Calculated properties

1. Rb₂Au₂P₂S₆ (C2/m): r2SCAN+rVV10 nearest-neighbour bond length d(P–S) 1.98 Å, nearest-neighbour bond length d(Au–S) 2.30 Å, nearest-neighbour bond length d(Rb–S) 3.44 Å
2. Rb₂Cu(SO₄)₂·6H₂O (P2₁/c): r2SCAN magnetic moment on the copper atom 0.75 Bohr magnetons
3. HfZrCo (Fmmm): r2SCAN Néel transition temperature 182 K, magnetic ordering temperature in the mean-field approximation 227 K, bandwidth of spin-wave excitations 238 meV, maximum magnon velocity v_max 77 km/s
4. HfZrCo2Cd (C2): PET-OMat-S (machine-learned potential) maximum phonon frequency at Γ (simulation cell) 252.6 cm-1
5. WSb₂O₆ (P2₁), at 300 K: r2SCAN κph ∥ a 2.9 W/m-K, LTC along the b-axis 2.0 W/m-K, phonon thermal conductivity parallel to c 2.1 W/m-K
6. 4H-carborundum, nearest-neighbor P_Si–B_Si pair: r2SCAN lowest obtained energy ΔE_min at 4.36 Å defect spacing and charge 0, measured from the closest-pair configuration 0.14 eV
7. AgNCO (P21/m), +2% biaxial strain in the (001) plane: r2SCAN+D3(BJ) strain-induced change in total energy 0.991 meV/atom, mean biaxial stress (tension positive) 0.538 GPa
8. TiPt₃ (Pmmn): r2SCAN DOS at the Fermi level 0.38 per eV per atom
9. CaAl₂O₄ (calcium monoaluminate) (P2₁/m), Ni_Ca defect, 1 in 4: TM total magnetization of the cell 2 Bohr magnetons, maximum atom-resolved spin moment 1.612 Bohr magnetons
10. ScZn3 (Fm-3m): r2SCAN average volume of scandium atoms by Bader partitioning 11.3 Å³, average volume of zinc atoms by Bader partitioning 17.1 Å³
11. Ag₄Zn₃In (Immm): r2SCAN elastic stiffness C11 105 GPa, elastic stiffness C12 91.8 GPa, elastic stiffness C13 81.3 GPa, elastic stiffness C22 140 GPa, elastic stiffness C23 51.0 GPa, elastic stiffness C33 124 GPa
12. BaZnO₂ (barium zinc oxide) (Pna2₁): r2SCAN hole eff. mass (c direction) 4.5 m₀, mh* (∥ a) 6.8 m₀, mh* along b 8.3 m₀
13. Hg2(H2S)(SH) (P1): r2SCAN+rVV10 unscreened free-carrier plasma energy ħω_p 2.85 eV, lowest principal unscreened plasma frequency 0.43 eV, energy of the lowest plasmon mode 2.00 eV, interband absorption onset energy 1.94 eV, photon-energy span of the clear window above the plasmon 0.00 eV, solar absorptance αs (opaque) 66 %
14. InGa6Sb7 (R3m): PET-OMAD-S (machine-learned potential) B0 46 GPa
15. CuMgVO₄ (Cmcm), electron carriers: r2SCAN+SOC (remark: The undoped crystal's own electrons and holes change the coefficient by 10 μV/K or more up to 10¹⁸ per cm³ at 900 K, and the second set's often at heavier doping and lower temperature too. Those values hang on the gap, and on giving electrons and holes the same relaxation time. r2SCAN usually makes a gap too narrow. HSE06 gives these bands a gap of 2.62 eV; The electrons are so heavy that they may hop rather than move in bands, which the calculation assumes) thermoelectric power at 300 K and a carrier density of 1e+18 cm⁻³ -744 μV K⁻¹, thermoelectric power at 300 K and a carrier density of 1e+19 cm⁻³ -546 μV K⁻¹, thermoelectric power at 300 K and a carrier density of 1e+20 cm⁻³ -350 μV K⁻¹, thermoelectric power at 300 K and a carrier density of 1e+21 cm⁻³ -166 μV K⁻¹
16. NH₄CsBr₂ (I4₁/amd): r2SCAN bromine 4p occupation number per atom 5.8, DOS-weighted average of E − E_VBM over occupied Br 4p states -0.35 eV
17. Pt₃Ga₂S₂ (R3̄m): r2SCAN Drude plasma frequency 2.89 eV, Fermi velocity vF (rms) 4.21 ×10⁵ m/s, interconnect figure of merit ρλ 27.0 ×10⁻¹⁶ Ω m², smallest principal plasma frequency 2.85 eV, maximum Drude plasma frequency 2.91 eV, electrical resistivity times electron mean free path (ρ·λ) for transport along the best axis 25.3 ×10⁻¹⁶ Ω m²
18. SrAgAl₃Ga₃ (P4mm): AM05 (remark: doubtful) DOS near EF (about ±0.2 eV) 0.243 states/eV per atom
19. HfZrSbAs (P6̄m2): r2SCAN (remark: metallic, and in good metals electrons carry most of the heat) Pugh's ratio B/G 1.82, longitudinal wave speed cL 4.80 km/s, speed of sound (transverse waves) 2.70 km/s, mean acoustic wave velocity 3.01 km/s, Debye temp. 319 K, lower limit of lattice thermal conductivity 0.72 W/m-K
20. Pd₅Se (C2/m), (111) face: r2SCAN γ_surf 0.99 J/m2
21. Na₂YbGeO₄ (I4̄2m), at 300 K: r2SCAN phononic part of the thermal conductivity 6.1 W/m-K, lattice thermal conductivity κl in the absence of isotopic disorder 6.2 W/m-K, lattice thermal conductivity of a polycrystal with 100 nm grains 4.0 W/m-K, phonon thermal diffusivity Dph 2.7 mm²/s, CV 2.25 MJ/(m³ K), heat-capacity-weighted relative anharmonic linewidth (% of phonon frequency) 2.0
22. Li₈YO₆ (R3̄): HSE06 maximum absolute site-projected moment within O spheres 0.16 Bohr magnetons
23. (NH₄)₂CdNi(SCN)₆ (P2₁/c): r2SCAN+rVV10 μ_0M_s 0.053 T
24. Ca₂PaNpO₈ (P2/m): r2SCAN+SOC valence-band spin splitting 0.00 meV, valence-band spin-splitting constant 0.00 eV Å, conduction-band spin splitting Δc 0.00 meV, conduction-band spin-splitting constant α 0.00 eV Å